Simulation summary

Hf4NiGe4 in #12
functional: DFT-r2SCAN
field gradient Vzz (Ni): -4.27 ×10²¹ V/m²
field gradient's asymmetry (Ni): 0.71
quadrupole coupling size (Ni): 16.7 MHz
highest NQR line (Ni): 9.04 MHz

MgTiIrAl in F-43m, interstitial H
functional: r2SCAN with HSE06 band edges
transition level above valence band (+1/0): 1.50 eV
transition level below conduction band (+1/0): 0.13 eV

GaCrSe3 in #36
functional: r2SCAN+rVV10
shear modulus: 22.2 GPa
Young's modulus: 56.3 GPa
Poisson ratio: 0.27
density: 5.33 g/cm³
hydrostatic bulk modulus: 34.6 GPa
universal anisotropy index: 4.0

Ca3Au9Sn2 in #71
functional: DFT-r2SCAN
permittivity at 633 nm (ε1): -14
permittivity at 633 nm (ε2): 15

Sc2TiS4 in #12
functional: DFT-r2SCAN
distance to the next valence band of its spin: 0.15 eV

BaMn2V2O8 in #142
functional: DFT-r2SCAN
mean spins with what they induce (Mn): 4.93 μB

Sr4Ta2O9 in P63/m, V on Ta's site
functional: r2SCAN with HSE06 band edges
remark: further charges may be stable
zero phonon line (hole capture at charge -1): 3.99 eV
relaxation energy (hole capture at charge -1): 1.04 eV
mean phonon energy (hole capture at charge -1): 73 meV
lower bound on the Huang Rhys factor (hole capture at charge -1): 14.3
classical barrier to nonradiative capture (hole capture at charge -1): 2.08 eV
emission peak if radiative (hole capture at charge -1): 2.95 eV

Na2MgHfSe4 in P2/m
functional: DFT-r2SCAN
electrons per atom (filled shells, Hf 5d): 2.6
electrons per atom (filled shells, Se 4p): 5.0
band centre from the valence band top (filled shells, Se 4p): -2.09 eV

Sr4O3F2 in #12
functional: DFT-r2SCAN
lattice constant a: 12.28 Å
lattice constant b: 3.632 Å
lattice constant c: 9.285 Å
density: 4.233 g/cm³
mean distance to the nearest neighbour: 2.487 Å
β of the conventional cell: 124.2 °

NbNi2Rh in #59
functional: DFT-r2SCAN
reflectance (450 nm): 62 %
reflectance (550 nm): 60 %
reflectance (633 nm): 60 %
reflectance (650 nm): 60 %

Cu3MnSe4 in #215
functional: DFT-r2SCAN
interband ε2 (0.5 eV): 15
interband ε2 (0.75 eV): 15
interband ε2 (1 eV): 9.8
interband ε2 (1.25 eV): 6.4
interband ε2 (1.5 eV): 2.9
interband ε2 (2 eV): 2.9

MgZn2SeTe2 in #156
functional: DFT-r2SCAN
computed smallest direct gap: 1.255 eV

ScCoB4 in #55
functional: DFT-PBEsol
phonon energy below which half of the resistivity at 77 K lies: 28 meV

CsUOBr4 in #12
functional: r2SCAN+rVV10
mean Bader charge (Cs): 0.84 e
mean Bader charge (U): 2.54 e
mean Bader charge (O): -1.09 e
mean Bader charge (Br): -0.57 e

Co8ZnInAl6 in #69
functional: MACE-MPA-0 (machine-learned potential)
shear modulus (Hill average): 99.28 GPa
Young's modulus (Hill average): 250.6 GPa
Poisson's ratio (Hill average): 0.262
longitudinal speed of sound in a polycrystal: 6.643 km/s
transverse speed of sound in a polycrystal: 3.772 km/s
elastic Debye temperature: 543.9 K

GaN0.923P0.077 in F-43m, random alloy
functional: DFT-r2SCAN
energy of formation: -0.57 eV per atom

KCu3Te2 in #12, hole-type charge carriers
functional: r2SCAN + spin-orbit coupling
remark: The undoped crystal's own electrons and holes change the coefficient by 10 μV/K or more up to 10¹⁸ per cm³ at 900 K, and the second set's often at heavier doping and lower temperature too. Those values hang on the gap, and on giving electrons and holes the same relaxation time. r2SCAN usually makes a gap too narrow. HSE06 gives these bands a gap of 1.28 eV
Seebeck coefficient at 900 K (doping 1e+19 per cm³): 443 μV/K
Seebeck coefficient at 900 K (doping 1e+20 per cm³): 252 μV/K
Seebeck coefficient at 900 K (doping 1e+21 per cm³): 88 μV/K

CsK2Br3 in #164
functional: DFT-HSE06
computed band gap: 5.55 eV

RuNi4 in R-3m
functional: MACE-MPA-0 (machine-learned potential)
lowest optical phonon at the zone centre (negative if imaginary): 82.21 cm⁻¹

NaLiYCl5 in C2/c
functional: r2SCAN+rVV10
mean Bader basin volume (Na): 10.8 Å³
mean Bader basin volume (Li): 3.5 Å³
mean Bader basin volume (Y): 13.9 Å³
mean Bader basin volume (Cl): 35.4 Å³

CaY4Se5 in R-3m
functional: DFT-r2SCAN
daylight through a 10 nm film: 80 %
width of hyperbolic range: 0.13 eV
mean interband ε2 from 800 to 2500 nm: 18

BaSb2O6 in P-31m, W on Sb's site
functional: DD-RSH-CAM
transition level above valence band (+1/0): 4.40 eV

CaAl2O4 in P21/m, (001) surface, ending in Ca over 2 O
functional: DFT-r2SCAN
tensile surface stress averaged over directions: 0.2 N/m

CeWO4Br in #7
functional: r2SCAN+U
energy above hull: 0.0 meV/atom
density: 6.72 g/cm³